## Al4FeCa [Pmma, #51]
r2SCAN results
logarithmic volume derivative of the magnetic moment: 1.56
K: 72.9 GPa

## Cd2KRbAs2 [C2/m, #12]
HSE12 results
mean atomic volume: 31.4 Å³ per atom

## SrCa2F6 [P-3m1]
r²SCAN+rVV10 results
net spin moment: 0.00 μB/atom

## Ti3PdSb7 [Pnma], (001) surface
RPBE results
hydrogen adsorption energy calculated with the RPBE functional: -0.08 eV
nitrogen adsorption energy calculated with the RPBE functional: -0.47 eV
ΔE_H* − ΔE_N* (RPBE): 0.39 eV

## Sc2BaSi3O10 [P21/m, #11], N-on-O substitution (NO), 4f position, fractional coordinates 0.46, 0.14, 0.17
HSE06 results
remark: further charges may be stable
E(0/−) - E_VBM: 2.47 eV
E_CBM - E(0/−): 4.37 eV

## Ba2SrZn2Ga2 [R-3m]
r²SCAN+rVV10 results
EFG asymmetry parameter η at the Zn site: 0.00
Zn quadrupolar coupling constant CQ (absolute value): 26.3 MHz
maximum zinc nuclear quadrupole resonance (NQR) frequency: 7.90 MHz

## Pd2Li6Si [R-3m, #166]
the RPA on formation and cohesion (on r²SCAN's orbitals) results
RPA cohesive energy: 2.61 eV/atom
E_f (RPA): -0.36 eV/atom

## AsTeS2 [P1, #1]
r2SCAN results
remark: signs depend on the cell's orientation
second-harmonic generation coefficient d14: -9.07 pm/V
second-harmonic generation coefficient d12: -6.75 pm/V
second-harmonic generation coefficient d16: -2.95 pm/V
second-harmonic generation coefficient d31: 1.16 pm/V